Crystal, Space group, System, Functional, Remark, Highest phonon wavenumber at q = 0 (without LO–TO splitting) [cm^-1]
Rb2Cu2HfS4, C222, -, PBEsol, without LO-TO splitting, 382
MnFe6Ge6, Immm, -, MACE-MPA-0 (machine-learned potential), without LO-TO splitting, 312
Ca4Pt, Pm-3m, -, LDA, without LO-TO splitting, 243
Li2TaBiO6, R3, +0.5% biaxial strain in the (0001) plane, PBEsol, without LO-TO splitting, 767
Al4Co2CuRu, R-3m, -, MACE-MPA-0 (machine-learned potential), without LO-TO splitting, 331
Ag2Li2Se4Ti, C222, -, PBEsol, without LO-TO splitting, 331
FeMgSc2, P4/mmm, -2% biaxial strain in the (001) plane, HSE12, without LO-TO splitting, 298
La2O4, Immm, -, r2SCAN, without LO-TO splitting, 868
Al11LaO19Zn, P63mc, -, r2SCAN, without LO-TO splitting, 882
AgPd5Ta4, Cmmm, -, r2SCAN, without LO-TO splitting, 197
SiTi2, I4/mcm, -, r2SCAN, without LO-TO splitting, 453
LaReSi2, Cmcm, -, r2SCAN, without LO-TO splitting, 416
Ge2S10Sn3, P-3m1, on the lattice of Sn3Ge2Se10, r2SCAN+rVV10, doubtful: it relaxed to a cell whose proportions differ from the given one's by over 8%; without LO-TO splitting, 344
AlO4W, Cmmm, -1.5% uniaxial strain along [001], HSE06, without LO-TO splitting, 908
orthorhombic lanthanum scandium oxide, Pnma, -, r2SCAN, without LO-TO splitting, 669
CdN3O6Rb, R3, -, r2SCAN, without LO-TO splitting, 1382